Computed values

AlMn6Si (No. 123) by r2SCAN + SOC -> anisotropy energy E_ani 0.14 meV per magnetic atom, magnetic hardness parameter 3.70, theoretical maximum energy product 24 kJ/m³, spin-only saturation magnetization μ₀M_s 0.35 T